Computed values

CsRbLi4I6 [C2/m]; PET-OMAD-S (machine-learned potential); conventional cell volume: 832.8 Å³; number of formula units Z: 2; volume per atom: 34.70 Å³
SrPtCuZn [R3m]; PET-OMat-S (machine-learned potential); conventional cell volume (hexagonal axes, Z = 3): 265.4 Å³
Pb2TaTiO6 [Fm-3m]; DFT-PBEsol; conventional cell volume (Z = 4): 506.6 Å³; volume per atom: 12.67 Å³
Li2Cu2IrO6 [C2/m]; r2SCAN+U; conventional cell volume (Z = 2): 227.3 Å³
Hf2RhCu [P4/mmm]; DFT-r2SCAN; conventional cell volume: 67.83 Å³; number of atoms in the cell: 4
InBPAs [P3m1]; PET-OMat-S (machine-learned potential); conventional cell volume (4 atoms): 79.21 Å³
trigonal BaSi2; PET-OMat-S (machine-learned potential); conventional cell volume (3 atoms): 77.24 Å³
K2ClBr [R-3m]; PBEsol+D3(BJ); conventional cell volume (hexagonal axes): 368.4 Å³; number of atoms in the cell: 12
LaCoMnSi2 [I-4m2]; DFT-PBEsol; conventional cell volume (Z = 2): 158.9 Å³
MgWPt2 [P4/mmm]; DFT (LDA); conventional cell volume (Z = 1): 60.13 Å³
Sc2ReSi2 [P4/mbm]; DFT-r2SCAN; conventional cell volume (Z = 2): 165.3 Å³
CsNaF2 [R-3m]; PET-OMAD-S+D3(BJ) (machine-learned potential); conventional cell volume (hexagonal axes, 12 atoms): 215.1 Å³